Computed values

crystal, space group, theory, remark, result
SnSO4, "Pnma, orthorhombic", r²SCAN+rVV10, -, unit-cell volume 331.4 Å³; number of formula units Z 4; volume per atom 13.81 Å³
BiZnK, "P63/mmc, hexagonal", r²SCAN, -, unit cell volume 201.7 Å³; number of formula units Z 2
Hg4SeTe3, "I-42m, tetragonal", Stillinger-Weber (force field), -, conventional cell volume 515.7 Å³; number of atoms in the cell 16; volume per atom 32.23 Å³
FeZrScGe2, "C2/m, monoclinic", PBEsol, -, conventional cell volume (Z = 4) 329.0 Å³; volume per atom 16.45 Å³
AlB2-type MoB2, -, r²SCAN-L, -, unit cell volume (Z = 1) 26.45 Å³; volume per atom 8.816 Å³
hexagonal Gd2O3, P-3m1, MACE-MPA-0 (machine-learned potential), -, unit cell volume 72.16 Å³; number of formula units Z 1
NiMnSe2O8, "P-3m1, trigonal", MACE-MPA-0 (machine-learned potential), not the ground state, volume of the conventional unit cell (Z = 1) 162.9 Å³; volume per atom 13.58 Å³
Rb2GeTeO6, Imma, r²SCAN, -, volume of the unit cell (Z = 4) 558.4 Å³